1. VCr2Si6 [C222]: DFT (r2SCAN) quadrupole coupling size (Cr) 8.73 MHz, highest NQR line (Cr) 4.37 MHz
2. orthorhombic Hf2ZrIrAu2Al3 [Amm2]: DFT (r2SCAN) quadrupole coupling size (Zr) 20.1 MHz, highest NQR line (Zr) 5.66 MHz